Calculated properties

crystal, symmetry, method, remark, average distance from the Mn site to its 4 nearest neighbors [angstrom]
BeMn4Se2Te3, Cm, HSE06, not the ground state, 2.684